Computed values

Crystal; Space group; System; Theory; Result
As1 Ca2 Mg1 N1 (11-1) surface; P2_1/m; -; r2SCAN meta-GGA; surface energy γ 0.71 J/m2
Hf1 O6 Sb1 Y1; P-31c; electrons as charge carriers; HSE06 with spin–orbit coupling; peak relaxation-time-normalized power factor at room temperature with S at least 100 μV K⁻¹ in absolute value 3.2 ×10¹⁰ W/(m K² s)
orthorhombic SrH2; -; at 300 K; r2SCAN meta-GGA; "phononic part of the thermal conductivity for heat flow along the crystallographic a axis 8.4 W/mK; lattice contribution to the b-axis thermal conductivity 9.5 W/mK; phonon thermal conductivity parallel to c 8.4 W/mK"
Ba2 In1 La1 Se4; P2/m; -; r2SCAN and r2SCAN+rVV10; "high-frequency relative permittivity 6.68; ionic dielectric constant ε_ion 12.5; optical index n 2.58; linear birefringence 0.220; sub-bandgap reflectance 0.195; electronic polarizability 41.4 Å³ per formula unit"